* Zn₂Si₂As₃P (space group C2, No. 5), cobalt atom occupying a zinc lattice site, in the growth that favours it most: r2SCAN with HSE06 band edges formation energy with Fermi level in mid gap 1.02 eV
* CoP3 (space group Im-3), P vacancy, in the growth that favours it most: r2SCAN with HSE06 band edges (remark: further charges may be stable) formation energy with Fermi level in mid gap 2.56 eV